Simulation summary

Formula  Space group  Functional  Result
AgNi2Au2Sn  Imm2  r2SCAN  volume of the conventional unit cell (12 atoms) 198.4 Å³
EuS  Fm-3m  PBEsol  volume of the conventional unit cell 186.6 Å³; number of formula units Z 4
TaP4  C2/c  r2SCAN  volume of the conventional unit cell (Z = 4) 345.6 Å³; volume per atom 17.28 Å³
Rb2BaSnTe4  I-42m  r²SCAN+rVV10  volume of the conventional unit cell 625.6 Å³; number of atoms in the cell 16
MgNiGa2  Cmcm  r2SCAN  volume of the conventional unit cell 243.8 Å³; number of atoms in the cell 16
MgHgZn4S6  R3m  PBEsol  volume of the conventional unit cell (hexagonal axes, Z = 3) 764.1 Å³; volume per atom 21.22 Å³
LaSi2NbO8  I-4m2  PET-OMat-S (machine-learned potential)  volume of the conventional unit cell 292.7 Å³; number of atoms in the cell 24
Cd3Zn3S2Se4  P3m1  HSE06  volume of the conventional unit cell 298.5 Å³; number of atoms in the cell 12; volume per atom 24.88 Å³
Cs3Sn2I2Cl5  I4/mmm  HSE06  volume of the conventional unit cell (Z = 2) 959.8 Å³
BaAl4  I4/mmm  r2SCAN  volume of the conventional unit cell 236.3 Å³; number of atoms in the cell 10
CuAl5  R-3c  PET-OMat-S (machine-learned potential)  volume of the conventional unit cell (hexagonal axes, 36 atoms) 562.5 Å³
Mg3AgIn2  P4/mmm  r2SCAN  volume of the conventional unit cell (6 atoms) 127.0 Å³
YSi  P21/m  HISS  volume of the conventional unit cell (4 atoms) 85.80 Å³
CaMgPt2Al  I-4m2  HSE06  volume of the conventional unit cell (10 atoms) 195.5 Å³
V3Si2O8  Pc  r²SCAN+U  volume of the conventional unit cell 263.1 Å³; number of atoms in the cell 26; volume per atom 10.12 Å³
Ni2AgSn  Fm-3m  PBEsol  volume of the conventional unit cell 225.6 Å³; number of atoms in the cell 16
Pt8Sb  I4/mmm  SevenNet-0 (machine-learned potential)  volume of the conventional unit cell (Z = 2) 291.5 Å³
Ge3MoN3  P-3m1  r2SCAN  volume of the conventional unit cell (14 atoms) 187.3 Å³
RhCo2Sn  P4/mmm  HSE06  volume of the conventional unit cell 57.55 Å³; number of formula units Z 1
Ta  Im-3m  r2SCAN  volume of the conventional unit cell 36.09 Å³; number of atoms in the cell 2
Cu2Ta2O7  C2  PBE  volume of the conventional unit cell (Z = 2) 407.6 Å³; volume per atom 18.53 Å³
HfCu2P2  P-3m1  r2SCAN  volume of the conventional unit cell (5 atoms) 75.95 Å³; volume per atom 15.19 Å³
ZrMn2Fe4Ga6  Immm  r2SCAN  volume of the conventional unit cell 363.7 Å³; number of atoms in the cell 26
SiC  Cmmm  PET-MAD-S 1.6 (machine-learned potential)  volume of the conventional unit cell (Z = 4) 115.7 Å³; volume per atom 14.46 Å³
Ra2MgMoO6  Fm-3m  r²SCAN+rVV10  volume of the conventional unit cell (Z = 4) 550.0 Å³
GdRh5  P6/mmm  SevenNet-l3i5 (machine-learned potential)  volume of the conventional unit cell (Z = 1) 103.9 Å³
Sr3MgO4  Pm-3m  PBE  volume of the conventional unit cell 129.4 Å³; number of atoms in the cell 8
Ca4Ag2O7  P21/c  r²SCAN+U  volume of the conventional unit cell 351.8 Å³; number of formula units Z 2
LaPt2Al2  P4/mmm  r2SCAN  volume of the conventional unit cell (Z = 1) 98.86 Å³
CsBi2CuS4  Cmcm  r2SCAN  volume of the conventional unit cell (Z = 4) 838.4 Å³; volume per atom 26.20 Å³
Ca2Mg2HfScGe4  Amm2  PBEsol  volume of the conventional unit cell (Z = 2) 411.2 Å³
TiCoCu2  Fmmm  HSE06  volume of the conventional unit cell 192.1 Å³; number of formula units Z 4; volume per atom 12.00 Å³